Computed values

Calculations on monoclinic NiRh3Pt in Cm, no. 8 with GGA-PBE yield a magnetic moment of 0.68 μB/formula unit.
With r²SCAN, we obtain for tetragonal V2In in P4/nmm, no. 129 a magnetic moment of 0.00 μB/formula unit.
With LDA, we obtain for rhombohedral LaBiFe2O6 in R32, no. 155 (remark: another spin order may be lower) a magnetic moment of 5.52 μB/formula unit.
Calculations on La2ScZrN4 in Pmma with r²SCAN yield a magnetic moment of 0.00 μB/formula unit.
With r²SCAN+rVV10, we obtain for Li4BaSb2 in R-3m a magnetic moment of 0.00 μB/formula unit.
Calculations on NaCa2ReO6 in P21/c with r²SCAN yield a magnetic moment of 0.00 μB/formula unit.
With r²SCAN, we obtain for trigonal TiVGaC in P-3m1, no. 164 a magnetic moment of 0.00 μB/formula unit.
Calculations on tetragonal ScRu2Al2 in I4/mmm, no. 139 with r²SCAN yield a magnetic moment of 0.00 μB/formula unit.
With r²SCAN, we obtain for V2PtN in R-3m a magnetic moment of 0.00 μB/formula unit.
Calculations on orthorhombic MgSnSe in Imm2, no. 44 with r²SCAN+rVV10 yield a magnetic moment of 0.00 μB/formula unit.
With r²SCAN+U+rVV10, we obtain for triclinic AgCrF6 in P-1, no. 2 a magnetic moment of 1.00 μB/formula unit.
Calculations on tetragonal Cu4MnSe4 in I-42m, no. 121 with r²SCAN yield a magnetic moment of 3.17 μB/formula unit.
With r²SCAN+U, we obtain for monoclinic CoWO4(CO2) in Pc, no. 7 a magnetic moment of 0.00 μB/formula unit.
Calculations on rhombohedral Fe6Pd12Au in R-3, no. 148 with r²SCAN yield a magnetic moment of 23.33 μB/formula unit.
Calculations on monoclinic KCu3Si4O12 in C2/m, no. 12 with r²SCAN (remark: the magnetic order is undecided) yield a magnetic moment of 4.0 μB/formula unit.
Calculations on monoclinic NaLiGeO3 in Cm, no. 8 with r²SCAN yield a magnetic moment of 0.00 μB/formula unit.
Calculations on tetragonal Cu2CoSiS4 in I-42m, no. 121 with LAK yield a magnetic moment of 0.00 μB/formula unit.
With r²SCAN, we obtain for orthorhombic SrZnO2 in Cmcm, no. 63 a magnetic moment of 0.00 μB/formula unit.
With r²SCAN, we obtain for Rb4LiCu3F12 in I4/mmm a magnetic moment of 0.00 μB/formula unit.
With r²SCAN, we obtain for trigonal Ti2AuB3 in P-3m1, no. 164 a magnetic moment of 0.00 μB/formula unit.
With GGA-PBEsol, we obtain for UAsS in P4/nmm a magnetic moment of 2.21 μB/formula unit.
Calculations on monoclinic Eu3Zn6Al3SiGe2 in C2, no. 5 with GGA-PBEsol (remark: another spin order may be lower) yield a magnetic moment of 20.73 μB/formula unit.
With r²SCAN+rVV10, we obtain for Na6SeS5 in P321 a magnetic moment of 0.00 μB/formula unit.
With LDA, we obtain for orthorhombic Cu2In2HfSnO8 in Imm2, no. 44 a magnetic moment of 0.29 μB/formula unit.
Calculations on orthorhombic CsAu in Cmcm, no. 63 with r²SCAN+rVV10 yield a magnetic moment of 0.00 μB/formula unit.
With r²SCAN, we obtain for Zr6In2N in Fm-3m (remark: the magnetic order is undecided) a magnetic moment of 1.0 μB/formula unit.
Calculations on Ba3Sn5 in Cmcm with r²SCAN yield a magnetic moment of 0.00 μB/formula unit.
Calculations on orthorhombic Ge3AsP3 in Pnma, no. 62 with HSE yield a magnetic moment of 0.00 μB/formula unit.
Calculations on ilmenite NaNbO3 with r²SCAN+rVV10 yield a magnetic moment of 0.00 μB/formula unit.
With r²SCAN+rVV10, we obtain for Ni3Ga2Sb4 in C2/m a magnetic moment of 0.00 μB/formula unit.
Calculations on orthorhombic Bi15PdV16O64 in Imm2, no. 44 with r²SCAN (remark: the magnetic order is undecided) yield a magnetic moment of 1.00 μB/formula unit.
Calculations on rhombohedral Y2Hf2N3 in R-3m, no. 166 with r²SCAN yield a magnetic moment of 0.00 μB/formula unit.